First-principles data

## TiTa4Re5 [P4/mmm]
r2SCAN meta-GGA results
unit cell volume: 159.7 Å³
number of atoms in the cell: 10
volume per atom: 15.97 Å³

## PtF2 [P42/mnm]
PET-OMat-S (machine-learned potential) results
remark: doubtful: it relaxed to a cell whose proportions differ from the given one's by over 8%
unit cell volume (6 atoms): 88.41 Å³
volume per atom: 14.74 Å³

## ZnNi3S4 [P-43m]
DFT-LDA results
volume of the conventional unit cell (8 atoms): 120.7 Å³
volume per atom: 15.08 Å³

## Au2AgIn [I4/mmm]
HSE06 hybrid DFT results
volume of the unit cell (Z = 2): 148.1 Å³

## ScGaHfO5 [P-1]
r2SCAN meta-GGA results
cell volume: 816.0 Å³
number of formula units Z: 8

## Cd7S3SeTe3 [R3m]
HSE06 hybrid DFT results
volume of the unit cell (hexagonal axes): 1260 Å³
number of formula units Z: 3
volume per atom: 29.99 Å³

## LaZrSbO6 [P312]
r2SCAN meta-GGA results
cell volume V: 130.6 Å³
number of atoms in the cell: 9
volume per atom: 14.52 Å³

## Ga2SnGeS6 [Fdd2]
DFT-LDA results
volume of the unit cell: 3571 Å³
number of formula units Z: 16

## Ge2F2IBr [Cc]
r²SCAN+rVV10 results
cell volume V (Z = 4): 572.4 Å³

## CaCu2Zn2 [I4/mmm]
r2SCAN meta-GGA results
cell volume: 347.8 Å³
number of formula units Z: 4

## Mn3Pb [P63/mmc]
r2SCAN meta-GGA results
unit cell volume: 145.5 Å³
number of formula units Z: 2

## KSnP [R3m]
r²SCAN+rVV10 results
conventional cell volume (hexagonal axes): 262.0 Å³
number of formula units Z: 3